Calculated properties

DFT (r2SCAN) predicts that tetragonal Nb4Co4Si7 in I4/mmm, no. 139 has a heat capacity at 50 K and constant volume of 34 J/(mol K), a heat capacity at 100 K and constant volume of 142 J/(mol K), a heat capacity at 200 K and constant volume of 273 J/(mol K), a heat capacity at 298 K and constant volume of 321 J/(mol K), a heat capacity at 600 K and constant volume of 360 J/(mol K) and a heat capacity at 1000 K and constant volume of 369 J/(mol K).
r²SCAN+U predicts that tetragonal NiScTeO6 in P42nm, no. 102 has a phonon entropy at 50 K of 7.2 J/(mol K), a phonon entropy at 100 K of 30.6 J/(mol K), a phonon entropy at 200 K of 93.6 J/(mol K), a phonon entropy at 298 K of 152.1 J/(mol K), a phonon entropy at 600 K of 283.5 J/(mol K) and a phonon entropy at 1000 K of 392.4 J/(mol K).
DFT (r2SCAN) gives monoclinic Nb2FeSi2 in C2/m, no. 12 an energy above the hull (EAH) of 48 meV atom⁻¹, an energy of cohesion of 5.93 eV/atom, a density of states at the Fermi level of 0.50 per eV per atom, a band value of the electronic specific heat coefficient of 5.95 mJ/(mol K²) and a density of 6.91 g/cm^3.
DFT (r2SCAN) gives trigonal HfTiNb in P-3m1, no. 164 an energy above the hull (EAH) of 68 meV atom⁻¹, an energy of cohesion of 5.77 eV/atom, a density of states at the Fermi level of 0.98 per eV per atom, a band value of the electronic specific heat coefficient of 6.90 mJ/(mol K²), a density of 9.22 g/cm^3 and a DFT+SOC formation energy of 0.055 eV/atom.